{"compound": "monoclinic silver orthovanadate", "method": "r2SCAN+rVV10", "unit cell volume [Å³]": 451.2, "number of atoms in the cell": 32}
{"compound": "hcp cobalt", "method": "DFT (PBEsol)", "unit cell volume [Å³]": 20.66, "number of atoms in the cell": 2}
{"compound": "Zr5Te", "space_group": "C2/m, monoclinic", "method": "hybrid DFT (HSE06)", "remark": "doubtful: it relaxed to a cell whose proportions differ from the given one's by over 8%", "unit-cell volume (12 atoms) [Å³]": 274.6}
{"compound": "SrLaYScO5Cl", "space_group": "Pcca, orthorhombic", "method": "r2SCAN+rVV10", "unit-cell volume [Å³]": 624.8, "number of atoms in the cell": 40}
{"compound": "SbC2N2F5", "space_group": "Cmcm, orthorhombic", "method": "HSE06+D3", "conventional cell volume (40 atoms) [Å³]": 666.8}
{"compound": "Hf3Zr3N4", "space_group": "Cm, monoclinic", "method": "DFT (PBEsol)", "volume of the unit cell (20 atoms) [Å³]": 278.1}
{"compound": "CoPd3Ni4", "space_group": "I4/mmm", "method": "rVV10", "unit-cell volume [Å³]": 207.3, "number of atoms in the cell": 16}
{"compound": "Ba4N2HCl", "space_group": "R-3m, rhombohedral", "method": "DFT (r2SCAN)", "unit cell volume (hexagonal axes, Z = 3) [Å³]": 620.0, "volume per atom [Å³]": 25.83}
{"compound": "CrWFe10", "space_group": "Cm, monoclinic", "method": "PET-OMat-S (machine-learned potential)", "volume of the unit cell (Z = 2) [Å³]": 263.7}
{"compound": "Hf3Si4AsTe", "space_group": "Cmcm, orthorhombic", "method": "DFT (r2SCAN)", "cell volume [Å³]": 652.3, "number of formula units Z": 4}
{"compound": "Li8SnGeO8", "space_group": "Amm2, orthorhombic", "method": "DFT (PBEsol)", "conventional cell volume [Å³]": 361.7, "number of formula units Z": 2, "volume per atom [Å³]": 10.05}
{"compound": "Li2CaMgCl6", "space_group": "R3, rhombohedral", "method": "vdW-DF", "unit-cell volume (hexagonal axes, 30 atoms) [Å³]": 699.0}